Computed values

At the PBEsol level, rhombohedral Ga2MgO4 (space group R3m) shows a volume of the conventional unit cell (hexagonal axes) of 433.3 Å³ and a number of formula units Z of 6. According to r2SCAN, rhombohedral Rh3B2 (space group R-3c) has a unit-cell volume (hexagonal axes, 30 atoms) of 342.3 Å³.